compound  space group  functional  remark  result
LiB3O5  I-42d, #122  r2SCAN meta-GGA  -  net magnetic moment 0.00 μB/formula unit
Sc2Si5Sb3  P-1  r2SCAN+rVV10  -  net magnetic moment 0.00 μB per formula unit
Dy5Tl4  P6_3/mcm, #193  DFT (PBE)  4f moments left out  total magnetic moment 0.00 μB per formula unit
RuIr3O8  Immm, #71  r2SCAN meta-GGA  -  total magnetic moment per formula unit 0.52 μB
VPt2Al4  R-3m, #166  r2SCAN meta-GGA  -  net magnetic moment 2.51 μB/formula unit
Mn5Fe2Pd7  P4/mmm, #123  DFT (PBEsol)  not the ground state  total magnetization 28.41 μB per formula unit
WReCo2B2  Pmc21  r2SCAN meta-GGA  -  magnetic moment per formula unit 0.00 μB
Mg2Ni3O6  C2/m, #12  r2SCAN meta-GGA  the magnetic order is undecided  magnetic moment 0.00 μB/formula unit
Ba5NiO2  P2_1/m, #11  r2SCAN meta-GGA  -  total magnetic moment 0.00 μB/formula unit
AlVF6  R-3, #148  r2SCAN meta-GGA  -  total magnetization 2.0 μB per formula unit
Pb2CrSbO6  C2/m, #12  HISS  another spin order may be lower  total spin moment 3.0 μB/formula unit
half-Heusler MgPtSn  -  r2SCAN meta-GGA  -  total spin moment 0.00 μB per formula unit
Ta3H2  Cccm, #66  r2SCAN+rVV10  -  total magnetic moment per formula unit 0.00 μB
WCoNi6  P4/mmm, #123  HSEsol  another spin order may be lower  total magnetization 3.14 μB per formula unit
BaSr4O5  I4/m, #87  r2SCAN+rVV10  -  total magnetic moment per formula unit 0.00 Bohr magnetons
Ga2TeSe2  Cc, #9  r2SCAN+rVV10  -  net moment per formula unit 0.00 μB
NaInSiO4  Pnma, #62  r2SCAN+rVV10  -  total magnetization 0.00 μB per formula unit
GaSi5  Pmma, #51  r2SCAN meta-GGA  -  total magnetic moment per formula unit 0.00 μB
NaIn2  Imma, #74  r2SCAN meta-GGA  -  total spin moment per formula unit 0.00 μB
V2O5  P-3m1, #164  r2SCAN meta-GGA  -  total magnetic moment 0.00 μB/formula unit
Mn5Co3  Im-3m  DFT-LDA  doubtful  net magnetic moment 13.36 μB/formula unit
Ti6PtCd  Pm-3, #200  r2SCAN meta-GGA  -  net moment 0.00 μB/formula unit
Li2ZrTeO6  R3, #146  r2SCAN meta-GGA  -  total magnetic moment 0.00 μB per formula unit
Fe3Co4Si  I4/mmm, #139  r2SCAN meta-GGA  -  magnetic moment 15.52 μB per formula unit